Computed values

We ran r2SCAN+rVV10 on La8GeSe3S4 (R-3m) and found that its ε″ (interband, 3 eV) is 4.1 and its ε″ (interband, 5 eV) is 5.9.
When Y2Ni3Ge2 (C2/m) is calculated with DFT (r2SCAN), the ε″ (interband, 3 eV) is 11 and the ε″ (interband, 5 eV) is 7.7.
We ran r2SCAN+rVV10 on Sr3SnN (Cmmm) and found that its ε″ (interband, 3 eV) is 11 and its ε″ (interband, 5 eV) is 5.1.
When Mg4Rh2PdAg (R-3m) is calculated with DFT (r2SCAN), the ε″ (interband, 0.5 eV) is 58, the ε″ (interband, 0.75 eV) is 33, the ε″ (interband, 1 eV) is 25, the ε″ (interband, 1.25 eV) is 22, the ε″ (interband, 1.5 eV) is 18 and the ε″ (interband, 2 eV) is 15.
We ran DFT (r2SCAN) on LaRhAl6 (P4/mmm) and found that its ε″ (interband, 3 eV) is 17 and its ε″ (interband, 5 eV) is 7.8.
We ran DFT (r2SCAN) on Sc5ZrRu6 (Immm) and found that its ε″ (interband, 3 eV) is 14 and its ε″ (interband, 5 eV) is 12.
We ran DFT (r2SCAN) on Ti6GeBi2 (P-62m) and found that its ε″ (interband, 0.5 eV) is 46, its ε″ (interband, 0.75 eV) is 46, its ε″ (interband, 1 eV) is 38, its ε″ (interband, 1.25 eV) is 38, its ε″ (interband, 1.5 eV) is 36 and its ε″ (interband, 2 eV) is 14.
When BaSnAsO (P63mc) is calculated with r2SCAN+rVV10, the ε″ (interband, 3 eV) is 5.8 and the ε″ (interband, 5 eV) is 4.6.
When Fe3Ir (P2/m) is calculated with DFT (r2SCAN), the ε″ (interband, 3 eV) is 16 and the ε″ (interband, 5 eV) is 7.4.
When Hf3Ru3GeAs2 (P-62m) is calculated with DFT (r2SCAN), the ε″ (interband, 0.5 eV) is 24, the ε″ (interband, 0.75 eV) is 26, the ε″ (interband, 1 eV) is 15, the ε″ (interband, 1.25 eV) is 20, the ε″ (interband, 1.5 eV) is 20 and the ε″ (interband, 2 eV) is 25.
When Cu3Ag (Imma) is calculated with DFT (r2SCAN), the ε″ (interband, 0.5 eV) is 19, the ε″ (interband, 0.75 eV) is 4.1, the ε″ (interband, 1 eV) is 1.6, the ε″ (interband, 1.25 eV) is 0.82, the ε″ (interband, 1.5 eV) is 0.50 and the ε″ (interband, 2 eV) is 5.8.
We ran DFT (r2SCAN) on ZrCr3Ge2 (P6_3/mmc) and found that its ε″ (interband, 3 eV) is 17 and its ε″ (interband, 5 eV) is 10.